Simulation summary

MACE-MPA-0 (machine-learned potential) predicts that Sc6S [P-31m] has a unit-cell volume (7 atoms) of 166.6 Å³.

PBE gives AgAu₄In₂Sn [Pmm2, no. 25] a unit-cell volume (Z = 1) of 170.6 Å³ and a volume per atom of 21.32 Å³.

PBEsol gives Ge2STe [Cm] a unit-cell volume of 182.4 Å³ and a number of formula units Z of 2.

PBEsol predicts that chernovite (yttrium arsenate) has a unit-cell volume (24 atoms) of 314.3 Å³ and a volume per atom of 13.10 Å³.

r2SCAN gives Ag₂CaS₂ [P3̄m1, no. 164] a unit-cell volume (5 atoms) of 103.6 Å³.

PBE gives Mg3ZnS2Se2 [I4/mmm] a unit-cell volume (16 atoms) of 304.6 Å³.

r2SCAN gives As₂Ca₂Co₂N [C2/m, no. 12] a unit-cell volume (Z = 2) of 236.3 Å³.

r2SCAN predicts that BrFr₆ISe₂ [P6̄m2, no. 187] has a unit-cell volume (10 atoms) of 593.6 Å³.

r2SCAN gives A15 Mo3Ge [Pm-3n] a unit-cell volume (8 atoms) of 120.6 Å³.

HSE06 predicts that MoNbP₃Zr [R3, no. 146] has a unit-cell volume (hexagonal axes, 18 atoms) of 286.9 Å³.

r2SCAN predicts that BaSe₅Y₂Zn [I4/mcm, no. 140] has a unit-cell volume (36 atoms) of 912.0 Å³.

r2SCAN gives BaMnP₂ [Imm2, no. 44] a unit-cell volume (Z = 4) of 372.3 Å³.

BLYP predicts that aluminum vanadate (AlVO₄) [Cmcm, no. 63] has a unit-cell volume (Z = 4) of 277.1 Å³.

rev-vdW-DF2 gives Nb₃Te₂ [I4/mmm, no. 139] a unit-cell volume (10 atoms) of 224.3 Å³ and a volume per atom of 22.43 Å³.

PBE predicts that AgW₄ [Fmmm, no. 69] has a unit-cell volume of 328.8 Å³ and a number of formula units Z of 4.

r2SCAN0 predicts that Ag₇F₃₁Hf₆ [R3̄, no. 148] has a unit-cell volume (hexagonal axes) of 1618 Å³, a number of atoms in the cell of 132 and a volume per atom of 12.26 Å³.

PBE predicts that GeHfIn₂O₇ [Cm, no. 8] has a unit-cell volume (Z = 2) of 319.0 Å³.

HSE06 predicts that Ag₂Al₆Cu [P3̄m1, no. 164] has a unit-cell volume of 159.0 Å³, a number of atoms in the cell of 9 and a volume per atom of 17.67 Å³.

optPBE-vdW gives Re₂S₃Te [Pm, no. 6] a unit-cell volume of 125.3 Å³ and a number of atoms in the cell of 6.

PBE0 gives cesium hexafluoroantimonate (CsSbF₆) [R3̄, no. 148] a unit-cell volume (hexagonal axes, 24 atoms) of 477.4 Å³.

MS2 gives HfZrCN [P4/mmm] a unit-cell volume of 48.53 Å³ and a number of atoms in the cell of 4.

HSE06 predicts that AlGeO₃ [P3̄, no. 147] has a unit-cell volume (Z = 4) of 229.2 Å³ and a volume per atom of 11.46 Å³.

PBE predicts that Mg2Cl3Br [P-6m2] has a unit-cell volume (6 atoms) of 165.4 Å³.

LDA predicts that L12 HfIr₃ has a unit-cell volume (Z = 1) of 59.58 Å³ and a volume per atom of 14.89 Å³.